WCo3 [P-6m2] was studied in r2SCAN+SOC (remark: other calculations of this phase find no net moment), where its net moment per formula unit equals 4.70 μB.
LiYF4 [I4_1/a] was studied in rVV10, where its magnetic moment equals 0.00 μB per formula unit.
La2SiO5 [P21/c] was studied in r2SCAN, where its net magnetic moment equals 0.00 μB per formula unit.
MoN [Pnma] was studied in r2SCAN, where its total magnetic moment equals 0.00 μB per formula unit.
Eu2Pb [Pnma] was studied in r2SCAN, where its total spin moment equals 0.00 μB/formula unit.
Rb2NiBr5 [I4mm] was studied in PBEsol, where its net moment per formula unit equals 1.00 μB.
Within r2SCAN+rVV10, YSiI [P-3m1] is found to have a net moment per formula unit of 0.00 μB.
Sn2BiF [P2_1/m] was studied in r2SCAN+rVV10, where its total spin moment equals 0.00 μB/formula unit.
Within r2SCAN, rocksaline MgWN2 is found to have a magnetic moment of 0.00 μB/formula unit.
Within PBE, Rh2Cu [I4/mcm] (remark: another spin order may be lower) is found to have a magnetic moment of 1.78 μB per formula unit.
Within r2SCAN, Nb5SeS [I4mm] is found to have a total spin moment per formula unit of 0.00 μB.
NbCo2CdP3 [P3m1] was studied in r2SCAN+rVV10, where its magnetic moment equals 0.00 μB per formula unit.